DFT results

Crystal, Space group, Method, Calculated Eg [eV]
Cs₃K₂NpO₆, C2/m, HSE, 3.3
vacancy-ordered double perovskite Cs2WCl6, Fm-3m, HSE, 1.4